compound, space group, theory, shear modulus [GPa], Young's modulus [GPa], Poisson ratio, density [g/cm³], hydrostatic bulk modulus [GPa], universal anisotropy index
YFe2C2, I4/mmm, DFT (r2SCAN), 93.8, 239, 0.28, 6.65, 176, 1.0